| formula | symmetry | case | functional | remark | result |
|---|---|---|---|---|---|
| NASICON-type RbSn₂P₃O₁₂ | - | Cl_O center, Wyckoff site 18f, x = 0.09, y = 0.86, z = 0.7 | r2SCAN with HSE06 band edges | - | zero-phonon transition energy for hole capture by the q = -1 defect 4.40 eV; lattice reorganization energy λ (h⁺ capture, initial q = -1) 1.55 eV; ⟨ħω⟩ (h⁺ capture, initial q = -1) 63 meV; classical energy barrier for hole capture by multiphonon emission at charge -1 1.31 eV; luminescence peak if a centre of charge -1 captures a hole radiatively 2.85 eV; emission linewidth at 300 K for hole capture by the -1 charge state 0.80 eV |
| rhombohedral AuOF | No. 148 | Cl_O center | r2SCAN with HSE06 band edges | further charges may be stable | zero-phonon transition energy for hole capture by the q = 0 defect 2.13 eV; lattice reorganization energy λ (h⁺ capture, initial q = 0) 0.27 eV; ⟨ħω⟩ (h⁺ capture, initial q = 0) 45 meV; luminescence peak if a centre of charge 0 captures a hole radiatively 1.86 eV |
| Ga2TeSe4 | I4/m | I on Se's site | r2SCAN+rVV10 with HSE06 band edges | further charges may be stable | zero-phonon transition energy for hole capture by the q = 0 defect 1.58 eV; lattice reorganization energy λ (h⁺ capture, initial q = 0) 0.67 eV; ⟨ħω⟩ (h⁺ capture, initial q = 0) 16 meV; lower-bound Huang-Rhys factor for capture of a hole by the defect with charge 0 42.9; classical energy barrier for hole capture by multiphonon emission at charge 0 0.31 eV; luminescence peak if a centre of charge 0 captures a hole radiatively 0.91 eV |
| Cd8Te7Se | F-43m | Te on Cd's site, site 16e at 0.62 0.62 0.62 | r2SCAN+rVV10 with HSE06 band edges | further charges may be stable | zero-phonon line energy E_ZPL for capture of an electron by the defect with charge +1 1.12 eV; d_FC (electron capture, initial charge state +1) 0.46 eV; mean phonon energy of the q → q − 1 electron-capture transition with q = +1 12 meV; classical electron capture barrier for charge state +1 0.23 eV; peak photon energy emitted if electron capture by the +1 charge state is radiative 0.66 eV; photoluminescence linewidth at 300 K for recombination of a conduction-band electron with the defect in charge state +1 0.37 eV |
| monoclinic Ba₂GeO₄ (dibarium germanate) | No. 14 | Fe_Ge center | r2SCAN with HSE06 band edges | further charges may be stable | zero-phonon line energy E_ZPL for capture of an electron by the defect with charge 0 3.01 eV; d_FC (electron capture, initial charge state 0) 1.37 eV; mean phonon energy of the q → q − 1 electron-capture transition with q = 0 73 meV; Huang–Rhys factor S (lower bound, electron capture, q = 0) 18.7; peak photon energy emitted if electron capture by the 0 charge state is radiative 1.64 eV |
| monazite-type BiPO4 | P21/c | S on O's site, site 4e at 0.18 0.51 0.24 | r2SCAN with HSE06 band edges | further charges may be stable | zero-phonon line energy E_ZPL for capture of an electron by the defect with charge +2 3.62 eV; d_FC (electron capture, initial charge state +2) 2.94 eV; mean phonon energy of the q → q − 1 electron-capture transition with q = +2 50 meV; Huang–Rhys factor S (lower bound, electron capture, q = +2) 58.9; classical electron capture barrier for charge state +2 0.04 eV |
| perovskite SrHfS3 | Pnma | interstitial Hf | r2SCAN with HSE06 band edges | further charges may be stable | zero-phonon transition energy for hole capture by the q = +3 defect 1.77 eV; lattice reorganization energy λ (h⁺ capture, initial q = +3) 0.51 eV; ⟨ħω⟩ (h⁺ capture, initial q = +3) 29 meV; lower-bound Huang-Rhys factor for capture of a hole by the defect with charge +3 17.6; classical energy barrier for hole capture by multiphonon emission at charge +3 0.77 eV; luminescence peak if a centre of charge +3 captures a hole radiatively 1.26 eV |
| tetragonal BaZrO₃ (barium zirconium oxide) | No. 140 | Zrᵢ center | r2SCAN with HSE06 band edges | further charges may be stable | zero-phonon transition energy for hole capture by the q = +3 defect 3.55 eV; lattice reorganization energy λ (h⁺ capture, initial q = +3) 1.61 eV; ⟨ħω⟩ (h⁺ capture, initial q = +3) 31 meV; lower-bound Huang-Rhys factor for capture of a hole by the defect with charge +3 51.8; classical energy barrier for hole capture by multiphonon emission at charge +3 0.59 eV; luminescence peak if a centre of charge +3 captures a hole radiatively 1.95 eV |
| rhombohedral RbZr₂(PO₄)₃ (rubidium zirconium phosphate) | No. 167 | Rbᵢ center | r2SCAN with HSE06 band edges | further charges may be stable | zero-phonon transition energy for hole capture by the q = 0 defect 5.04 eV; lattice reorganization energy λ (h⁺ capture, initial q = 0) 1.15 eV; ⟨ħω⟩ (h⁺ capture, initial q = 0) 98 meV; classical energy barrier for hole capture by multiphonon emission at charge 0 3.29 eV; luminescence peak if a centre of charge 0 captures a hole radiatively 3.89 eV; emission linewidth at 300 K for hole capture by the 0 charge state 0.81 eV |
| monoclinic GaNbO₄ (gallium orthoniobate) | No. 12 | Gaᵢ center | r2SCAN with HSE06 band edges | further charges may be stable | zero-phonon transition energy for hole capture by the q = -1 defect 4.40 eV; lattice reorganization energy λ (h⁺ capture, initial q = -1) 0.60 eV; ⟨ħω⟩ (h⁺ capture, initial q = -1) 56 meV; lower-bound Huang-Rhys factor for capture of a hole by the defect with charge -1 10.6; classical energy barrier for hole capture by multiphonon emission at charge -1 6.06 eV; luminescence peak if a centre of charge -1 captures a hole radiatively 3.81 eV |
| tetragonal Sn₃O₄ (tritin tetraoxide) | No. 135 | Hᵢ center | r2SCAN with HSE06 band edges | - | zero-phonon transition energy for hole capture by the q = -1 defect 1.31 eV; lattice reorganization energy λ (h⁺ capture, initial q = -1) 0.61 eV; ⟨ħω⟩ (h⁺ capture, initial q = -1) 41 meV; lower-bound Huang-Rhys factor for capture of a hole by the defect with charge -1 14.9; classical energy barrier for hole capture by multiphonon emission at charge -1 0.20 eV; luminescence peak if a centre of charge -1 captures a hole radiatively 0.70 eV |
| cubic Ca₃AsCl₃ | No. 221 | C_As center | r2SCAN+rVV10 with HSE06 band edges | - | zero-phonon line energy E_ZPL for capture of an electron by the defect with charge 0 1.61 eV; d_FC (electron capture, initial charge state 0) 0.66 eV; mean phonon energy of the q → q − 1 electron-capture transition with q = 0 30 meV; Huang–Rhys factor S (lower bound, electron capture, q = 0) 22.2; classical electron capture barrier for charge state 0 0.34 eV; peak photon energy emitted if electron capture by the 0 charge state is radiative 0.95 eV |
| T-yttrium orthotantalate | No. 88 | Y_Ta center | r2SCAN with HSE06 band edges | further charges may be stable | zero-phonon line energy E_ZPL for capture of an electron by the defect with charge -1 4.84 eV; d_FC (electron capture, initial charge state -1) 1.41 eV; mean phonon energy of the q → q − 1 electron-capture transition with q = -1 53 meV; Huang–Rhys factor S (lower bound, electron capture, q = -1) 26.5; classical electron capture barrier for charge state -1 2.09 eV; peak photon energy emitted if electron capture by the -1 charge state is radiative 3.43 eV |
| orthorhombic AgLaSrSe₂S | No. 63 | v_Ag center | r2SCAN+rVV10 with HSE06 band edges | - | zero-phonon line energy E_ZPL for capture of an electron by the defect with charge 0 1.80 eV; d_FC (electron capture, initial charge state 0) 0.72 eV; mean phonon energy of the q → q − 1 electron-capture transition with q = 0 18 meV; Huang–Rhys factor S (lower bound, electron capture, q = 0) 41.2; classical electron capture barrier for charge state 0 0.40 eV; peak photon energy emitted if electron capture by the 0 charge state is radiative 1.08 eV |
| tetragonal PrOBr (praseodymium oxide bromide) | No. 129 | S_Br center | r2SCAN+rVV10 with HSE06 band edges | - | zero-phonon line energy E_ZPL for capture of an electron by the defect with charge 0 3.67 eV; d_FC (electron capture, initial charge state 0) 0.82 eV; mean phonon energy of the q → q − 1 electron-capture transition with q = 0 36 meV; peak photon energy emitted if electron capture by the 0 charge state is radiative 2.84 eV |
| rutile tin(IV) oxide | No. 136 | In_Sn center | r2SCAN with HSE06 band edges | further charges may be stable | zero-phonon line energy E_ZPL for capture of an electron by the defect with charge 0 1.99 eV; d_FC (electron capture, initial charge state 0) 1.03 eV; mean phonon energy of the q → q − 1 electron-capture transition with q = 0 50 meV; Huang–Rhys factor S (lower bound, electron capture, q = 0) 20.6; classical electron capture barrier for charge state 0 0.23 eV; peak photon energy emitted if electron capture by the 0 charge state is radiative 0.97 eV |